First-principles data

- Zr6MnRu3Al2O2 (R-3m): DFT (r2SCAN) unit cell volume (hexagonal axes) 1318 Å³, number of atoms in the cell 84
- BeMg₂SeTe₂ (Imm2, no. 44): hybrid DFT (HSE06) cell volume V (12 atoms) 325.5 Å³
- Cl₇TcW (C2/m, no. 12): r2SCAN+U+rVV10 unit cell volume 873.0 Å³, number of atoms in the cell 36, volume per atom 24.25 Å³
- Ba2MgB6O12 (R-3m): DFT (r2SCAN) volume of the unit cell (hexagonal axes, Z = 3) 645.8 Å³
- SnCd2HgS4 (I-4): DFT (LDA) unit cell volume 419.9 Å³, number of formula units Z 2
- Cs₂F₈NpRb (I4̄m2, no. 119): DFT (r2SCAN) unit cell volume 505.4 Å³, number of atoms in the cell 24
- AuTa₂Zn (P4/mmm, no. 123): DFT (PBEsol) cell volume V 64.66 Å³, number of formula units Z 1, volume per atom 16.16 Å³
- fluorite-type nickel disilicide: DFT (PBE) unit cell volume 161.3 Å³, number of atoms in the cell 12, volume per atom 13.44 Å³